{"formula": "Tm2MgSe4 spinel", "xc": "r2SCAN", "remark": "4f levels left out", "band gap's slope at 300 K (by thermal expansion) [meV/K]": 0.04, "band gap's zero point shift (by thermal expansion) [meV]": 6, "band gap's shift at 300 K (by thermal expansion) [meV]": 13}
{"formula": "Er2MgSe4", "sg": "Fd-3m", "case": "magnesium monovacancy", "xc": "r2SCAN+rVV10 with HSE06 band edges", "remark": "4f levels left out", "transition level above valence band (-1/-2) [eV]": 0.56, "transition level below conduction band (-1/-2) [eV]": 1.62}
{"formula": "CsAuCl4", "sg": "C2/c", "xc": "r2SCAN + spin-orbit coupling", "undoped Seebeck coefficient with scattering by density of states (900 K) [μV/K]": -375}
{"formula": "Bi3ScS6", "sg": "P21/m", "xc": "HSE06 + spin-orbit coupling", "undoped Seebeck coefficient (600 K) [μV/K]": -260, "undoped Seebeck coefficient (900 K) [μV/K]": -173}
{"formula": "La4CuAg3", "sg": "P4/mmm", "xc": "r2SCAN", "remark": "metallic, and in good metals electrons carry most of the heat", "bulk over shear modulus": 2.92, "longitudinal sound speed [km/s]": 3.30, "transverse sound speed [km/s]": 1.60, "mean sound speed [km/s]": 1.80, "Debye temperature [K]": 179, "minimum lattice thermal conductivity [W/(m K)]": 0.40}
{"formula": "Ta2V3Si", "sg": "P63/mmc", "xc": "r2SCAN", "rms displacement along one axis at 298 K (Ta) [Å]": 0.063, "rms displacement along one axis at 298 K (V) [Å]": 0.068, "rms displacement along one axis at 298 K (Si) [Å]": 0.072}
{"formula": "Sr2Pd5Si4", "sg": "Cmce", "xc": "r2SCAN", "nearest neighbours (Pd–Si) [Å]": 2.41, "nearest neighbours (Sr–Pd) [Å]": 3.13}
{"formula": "Sr2LaInO", "sg": "P4/mmm", "xc": "r2SCAN+rVV10", "electrons per atom (filled shells, In 5p)": 3.2, "band centre from the Fermi level (filled shells, In 5p) [eV]": -0.98, "electrons per atom (filled shells, O 2p)": 5.1, "band centre from the Fermi level (filled shells, O 2p) [eV]": -4.93}
{"formula": "TaPd5Al4", "sg": "P4/mmm", "case": "(110) face, 8.4 Å film", "xc": "HSE06", "calculated band gap [eV]": 0.0}
{"formula": "ordered GeTe0.5S0.5", "sg": "P21/m", "xc": "r2SCAN", "volume [Å³/atom]": 25}
{"formula": "Zn(0001) (P63/mmc) deposited on ThSiO4(110) (I41/amd), coincidence cell 2", "xc": "r2SCAN+rVV10", "remark": "this method failed a lab check: work of separation", "work of separation [J/m²]": 0.541}
{"formula": "beta-GaN", "case": "holes", "xc": "r2SCAN + spin-orbit coupling", "highest power factor over relaxation time (300 K) [×10¹⁰ W/(m K² s)]": 22, "highest power factor over relaxation time (600 K) [×10¹⁰ W/(m K² s)]": 60, "highest power factor over relaxation time (900 K) [×10¹⁰ W/(m K² s)]": 100}
{"formula": "Ba8Ca", "sg": "I4/mmm", "case": "(100) face, 19.1 Å film", "xc": "HSE06", "work function [eV]": 2.3}
{"formula": "Mg3V2O8", "sg": "Cmce", "xc": "r2SCAN", "field gradient Vzz (V) [×10²¹ V/m²]": -0.83, "field gradient's asymmetry (V)": 0.95, "quadrupole coupling size (V) [MHz]": 1.04, "highest NQR line (V) [MHz]": 0.202}
{"formula": "LaSc2AlN4", "sg": "Pmmm", "xc": "TASK", "remark": "doubtful: the gap is so narrow that the bands may be inverted", "hole mass (harmonic mean over directions) [m_e]": 0.605}
{"formula": "Sr2FeTeO6", "sg": "P-1", "xc": "r2SCAN+U", "nearest neighbours (Te–O) [Å]": 1.92, "nearest neighbours (Fe–O) [Å]": 2.03, "nearest neighbours (Sr–O) [Å]": 2.52}